Zn17MgSc (space group R3m)
functional: r2SCAN
energy above hull: 22 meV/atom
cohesive energy: 1.74 eV/atom
states at Fermi level: 0.23 per eV per atom
unenhanced Sommerfeld coefficient: 10.5 mJ/(mol K²)
density: 6.85 g/cm³

Rh8HfSb2 (space group Immm)
functional: r2SCAN
energy above hull: 55 meV/atom
cohesive energy: 5.43 eV/atom
states at Fermi level: 0.68 per eV per atom
unenhanced Sommerfeld coefficient: 17.7 mJ/(mol K²)
density: 11.76 g/cm³
formation energy with spin-orbit coupling: -0.430 eV/atom

In3CoSc3Ge2 (space group P-62m)
functional: PBEsol+DMFT
electronic heat capacity coefficient γ: 7.875 mJ/(mol K²)

cupromolybdite (Mo2Cu3O9)
functional: harmonic phonons (r²SCAN+U, with PBEsol+U's Born charges)
vibrational entropy at 298 K by r2SCAN+U: 316 J/(mol K)
harmonic heat capacity at 298 K by r2SCAN+U: 265 J/(mol K)
lowest phonon among the waves that double the cell (negative if imaginary) by r2SCAN+U: 22 cm⁻¹
ratio of the lowest phonon gap's upper edge to its lower (1 if there is no gap) by r2SCAN+U: 1.16
highest phonon at Γ without the LO shift by r2SCAN+U: 1008 cm⁻¹
most imaginary phonon (negative, or 0 if there is none) by r2SCAN+U: 0 cm⁻¹

VTa9O25 (space group I-4)
functional: r2SCAN
vibrational entropy (50 K): 49 J/(mol K)
vibrational entropy (100 K): 175 J/(mol K)
vibrational entropy (200 K): 458 J/(mol K)
vibrational entropy (298 K): 696 J/(mol K)
vibrational entropy (600 K): 1211 J/(mol K)
vibrational entropy (1000 K): 1631 J/(mol K)

Au3Mg5Sr2 (space group Cmc2_1)
functional: r2SCAN
energy above hull: 55 meV/atom
cohesive energy: 2.75 eV/atom
states at Fermi level: 0.52 per eV per atom
unenhanced Sommerfeld coefficient: 12.1 mJ/(mol K²)
density: 6.12 g/cm³
formation energy with spin-orbit coupling: -0.525 eV/atom

Sr2AgTe3 (space group Cmcm)
functional: r²SCAN+rVV10
energy above hull: 121 meV/atom
cohesive energy: 3.69 eV/atom
states at Fermi level: 0.63 per eV per atom
unenhanced Sommerfeld coefficient: 8.94 mJ/(mol K²)
density: 5.60 g/cm³
formation energy with spin-orbit coupling: -1.264 eV/atom

Rh12RuFe3 (space group P4/mmm)
functional: r2SCAN
energy above hull: 19 meV/atom
cohesive energy: 5.42 eV/atom
states at Fermi level: 0.85 per eV per atom
unenhanced Sommerfeld coefficient: 32.0 mJ/(mol K²)
density: 11.54 g/cm³

Fe2CaGe3 (space group Cmcm)
functional: r2SCAN
energy above hull: 167 meV/atom
cohesive energy: 3.99 eV/atom
states at Fermi level: 0.17 per eV per atom
unenhanced Sommerfeld coefficient: 2.40 mJ/(mol K²)
density: 6.09 g/cm³

Al5CoY (space group P4/mmm), +3% uniaxial strain along [100]
functional: PBEsol+DMFT
electronic heat capacity coefficient γ: 4.879 mJ/(mol K²)

Fr6Te2S (space group I4/mmm)
functional: r²SCAN+rVV10, harmonic
ratio of the lowest phonon gap's upper edge to its lower (1 if there is no gap) by r2SCAN: 1.27
zero-point energy by r2SCAN: 10.4 meV per atom
vibrational entropy at 298 K by r2SCAN: 555.3 J/(mol K)

CuNiBaGe (space group R3m)
functional: r2SCAN
energy above hull: 110 meV/atom
cohesive energy: 3.92 eV/atom
states at Fermi level: 0.42 per eV per atom
unenhanced Sommerfeld coefficient: 3.92 mJ/(mol K²)
density: 6.45 g/cm³

Al3Cu6Sr2 (space group R-3c)
functional: r2SCAN
energy above hull: 73 meV/atom
cohesive energy: 3.62 eV/atom
states at Fermi level: 0.33 per eV per atom
unenhanced Sommerfeld coefficient: 8.6 mJ/(mol K²)
density: 5.46 g/cm³

ScCuSrS3 (space group Cmcm)
functional: r2SCAN
vibrational entropy (50 K): 16.8 J/(mol K)
vibrational entropy (100 K): 57.0 J/(mol K)
vibrational entropy (200 K): 131.4 J/(mol K)
vibrational entropy (298 K): 184.2 J/(mol K)
vibrational entropy (600 K): 284.4 J/(mol K)
vibrational entropy (1000 K): 359.4 J/(mol K)

W4Nb (space group I4/m)
functional: PBEsol+DMFT
electronic heat capacity coefficient γ: 4.590 mJ/(mol K²)

La3Pt8Sb (space group R3m)
functional: r2SCAN
energy above hull: 63 meV/atom
cohesive energy: 5.98 eV/atom
states at Fermi level: 0.54 per eV per atom
unenhanced Sommerfeld coefficient: 15.1 mJ/(mol K²)
density: 14.4 g/cm³
formation energy with spin-orbit coupling: -0.959 eV/atom

AlGaZnHf (space group Pmmm)
functional: r2SCAN
energy above hull: 2 meV/atom
cohesive energy: 3.99 eV/atom
states at Fermi level: 0.22 per eV per atom
unenhanced Sommerfeld coefficient: 2.12 mJ/(mol K²)
density: 8.73 g/cm³
formation energy with spin-orbit coupling: -0.424 eV/atom

Au2BaGeS4 (space group C222_1)
functional: r2SCAN
vibrational entropy (50 K): 57.6 J/(mol K)
vibrational entropy (100 K): 125.6 J/(mol K)
vibrational entropy (200 K): 227.2 J/(mol K)
vibrational entropy (298 K): 296.8 J/(mol K)
vibrational entropy (600 K): 430.4 J/(mol K)
vibrational entropy (1000 K): 531.2 J/(mol K)

CoMnBaP2 (space group I-4m2)
functional: r2SCAN
energy above hull: 68 meV/atom
cohesive energy: 4.24 eV/atom
states at Fermi level: 0.38 per eV per atom
unenhanced Sommerfeld coefficient: 4.40 mJ/(mol K²)
density: 5.40 g/cm³

ZrW2Cr3N6 (space group P312)
functional: PBEsol+DMFT
electronic heat capacity coefficient γ: 37.58 mJ/(mol K²)

Al4Cu2Ca (space group Pnma)
functional: r2SCAN
energy above hull: 33 meV/atom
cohesive energy: 3.77 eV/atom
states at Fermi level: 0.32 per eV per atom
unenhanced Sommerfeld coefficient: 5.25 mJ/(mol K²)
density: 3.76 g/cm³

InPt3Na2 (space group R-3m)
functional: r2SCAN
energy above hull: 7 meV/atom
cohesive energy: 4.09 eV/atom
states at Fermi level: 0.37 per eV per atom
unenhanced Sommerfeld coefficient: 5.28 mJ/(mol K²)
density: 10.9 g/cm³
formation energy with spin-orbit coupling: -0.459 eV/atom

Al3Co5 (space group Cmmm)
functional: PBEsol+DMFT
electronic heat capacity coefficient γ: 149.20 mJ/(mol K²)

Ti2Ni-type PdMg2
functional: r2SCAN
energy above hull: 0.0 meV/atom
cohesive energy: 3.04 eV/atom
states at Fermi level: 0.36 per eV per atom
unenhanced Sommerfeld coefficient: 2.58 mJ/(mol K²)
density: 4.74 g/cm³